Simulation summary

With r2SCAN + SOC, we obtain for free holes in AgBa2SbO6 (space group I4/m, #87) (remark: The undoped crystal's own electrons and holes change the coefficient by 10 μV/K or more up to 10¹⁸ per cm³ at 600 K and up to 10²⁰ at 900 K, and the second set's often at heavier doping and lower temperature too. Those values, of which some even have their sign reversed, hang on the gap, and on giving electrons and holes the same relaxation time. r2SCAN usually makes a gap too narrow. HSE06 gives these bands a gap of 1.86 eV) a Seebeck coefficient at 300 K (doping 1e+18 per cm³) of 759 μV/K, a Seebeck coefficient at 300 K (doping 1e+19 per cm³) of 561 μV/K, a Seebeck coefficient at 300 K (doping 1e+20 per cm³) of 366 μV/K and a Seebeck coefficient at 300 K (doping 1e+21 per cm³) of 189 μV/K.